Computed values

DFT-r2SCAN gives La2YIn (P4/mmm) an energy above the convex hull of 26 meV per atom, an E_coh of 3.95 eV/atom, a DOS at the Fermi level of 0.98 per eV per atom, an unrenormalized Sommerfeld coefficient γ_0 of 9.28 mJ/(mol K²) and a density ρ of 6.39 g/cc.

DFT-r2SCAN gives Y2VZnN (P4/mmm) an energy above the convex hull of 60 meV per atom, an E_coh of 4.71 eV/atom, a DOS at the Fermi level of 0.29 per eV per atom, an unrenormalized Sommerfeld coefficient γ_0 of 3.40 mJ/(mol K²) and a density ρ of 5.48 g/cc.

DFT-r2SCAN predicts that La8CuSn2 (C2/m) has an energy above the convex hull of 32 meV per atom, an E_coh of 4.21 eV/atom, a DOS at the Fermi level of 0.96 per eV per atom, an unrenormalized Sommerfeld coefficient γ_0 of 25.0 mJ/(mol K²), a density ρ of 6.61 g/cc and a DFT+SOC formation energy of -0.405 eV/atom.

DFT-r2SCAN gives Ni2RuZnC (P4/mmm) an energy above the convex hull of 93 meV per atom, an E_coh of 4.97 eV/atom, a DOS at the Fermi level of 0.16 per eV per atom, an unrenormalized Sommerfeld coefficient γ_0 of 1.85 mJ/(mol K²) and a density ρ of 8.81 g/cc.

DFT-r2SCAN gives Mg2CuZn3 (R-3m) an energy above the convex hull of 0.0 meV per atom, an E_coh of 2.15 eV/atom, a DOS at the Fermi level of 0.22 per eV per atom, an unrenormalized Sommerfeld coefficient γ_0 of 3.12 mJ/(mol K²) and a density ρ of 5.55 g/cc.

r2SCAN+rVV10 gives Pu2BrCl4 (R-3m) an energy above the convex hull of 65 meV per atom, an E_coh of 4.35 eV/atom, a DOS at the Fermi level of 1.15 per eV per atom, an unrenormalized Sommerfeld coefficient γ_0 of 18.97 mJ/(mol K²), a density ρ of 5.85 g/cc and a DFT+SOC formation energy of -2.257 eV/atom.

DFT-r2SCAN gives Ce2NpN4 (Pbam) an energy above the convex hull of 0.0 meV per atom, an E_coh of 6.12 eV/atom, a DOS at the Fermi level of 0.47 per eV per atom, an unrenormalized Sommerfeld coefficient γ_0 of 7.84 mJ/(mol K²), a density ρ of 8.89 g/cc and a DFT+SOC formation energy of -1.658 eV/atom.

DFT-r2SCAN gives RuRhPt6 (P4/mmm) an energy above the convex hull of 25 meV per atom, an E_coh of 5.72 eV/atom, a DOS at the Fermi level of 1.28 per eV per atom, an unrenormalized Sommerfeld coefficient γ_0 of 24.08 mJ/(mol K²), a density ρ of 19.07 g/cc and a DFT+SOC formation energy of 0.005 eV/atom.

DFT-r2SCAN predicts that LaInGe (P3m1) has an energy above the convex hull of 19 meV per atom, an E_coh of 4.14 eV/atom, a DOS at the Fermi level of 0.15 per eV per atom, an unrenormalized Sommerfeld coefficient γ_0 of 1.05 mJ/(mol K²) and a density ρ of 6.62 g/cc.

DFT-r2SCAN predicts that Pd6Al2Ge (P42/mnm) has an energy above the convex hull of 87 meV per atom, an E_coh of 4.60 eV/atom, a DOS at the Fermi level of 0.41 per eV per atom, an unrenormalized Sommerfeld coefficient γ_0 of 8.73 mJ/(mol K²) and a density ρ of 9.72 g/cc.

DFT-r2SCAN gives Heusler MgPd2In an energy above the convex hull of 0.0 meV per atom, an E_coh of 3.78 eV/atom, a DOS at the Fermi level of 0.35 per eV per atom, an unrenormalized Sommerfeld coefficient γ_0 of 3.32 mJ/(mol K²) and a density ρ of 8.81 g/cc.

DFT-r2SCAN predicts that BaCuAg (I-4m2) has an energy above the convex hull of 54 meV per atom, an E_coh of 3.06 eV/atom, a DOS at the Fermi level of 0.48 per eV per atom, an unrenormalized Sommerfeld coefficient γ_0 of 3.39 mJ/(mol K²) and a density ρ of 6.26 g/cc.